First-principles data

1. Ba2IrTaO6 (Fm-3m, no. 225), gap: HSE06, wavelength: 589, thickness: 500: r²SCAN with independent particles and HSE06's gap, at 589 nm n at 589 nm (for ħω < direct Eg) 2.36, birefringence Δn at 589 nm for a photon energy below the direct gap 0.000